DFT results

| Compound | Symmetry | Method | Result |
|---|---|---|---|
| AuTi2N | Cmcm | DFT-r2SCAN | plasma frequency 2.96 eV; rms Fermi velocity 3.49 ×10⁵ m/s; resistivity times mean free path 21.8 ×10⁻¹⁶ Ω m²; lowest plasma frequency 2.40 eV; highest plasma frequency 3.57 eV; resistivity times mean free path along best axis 16.4 ×10⁻¹⁶ Ω m² |
| Ga2Co4LaCa2 | C2/m | DFT-r2SCAN | calculated band gap 0.00 eV |
| ScY2Te2 | P4/mbm | r²SCAN+rVV10 | states at the Fermi level per eV per atom of its element (Y 4d) 0.71; states at the Fermi level per eV per atom of its element (Sc 3d) 1.18; states at the Fermi level per eV per atom of its element (Te 5s) 0.012; states at the Fermi level per eV per atom of its element (Te 5p) 0.056 |
| Ga2Au2ScBa | P-3m1 | HISS | elastic constant C33 110.9 GPa; elastic constant C44 20.53 GPa; Poisson's ratio (Hill average) 0.294; longitudinal speed of sound in a polycrystal 3.686 km/s; transverse speed of sound in a polycrystal 1.992 km/s; elastic Debye temperature 232.2 K |
| Sn3SiO8 | R-3 | DFT-PBEsol | formation energy -1.84 eV/atom |
| WTi7N8 | Fm-3m | PBEsol+DMFT at 600 K with a fixed double counting | magnetic ions' share of the states at the poorer edge of the gap by DMFT, taken as 0 if there is no gap or a wide band sets it 0.00 % |
| Ag2InGaS4 | I-42m | LAK | calculated smallest direct gap 1.229 eV |
| WTiB3 | Cmcm | DFT-r2SCAN | elastic constant (C11) 509 GPa; elastic constant (C12) 186 GPa; elastic constant (C13) 151 GPa; elastic constant (C22) 644 GPa; elastic constant (C23) 136 GPa; elastic constant (C33) 661 GPa |